With r2SCAN meta-GGA, we obtain for Sn-119 Moessbauer spectrometry of Sn3P4O14 (No. 14) a mean isomer shift δ with respect to CaSnO3 or SnO2 of 2.42 mm/s.
With r2SCAN meta-GGA, we obtain for the 119Sn Mössbauer spectrum of Ba2AgGa4Sn3 (P-4m2) a mean isomer shift δ with respect to CaSnO3 or SnO2 of 2.04 mm/s.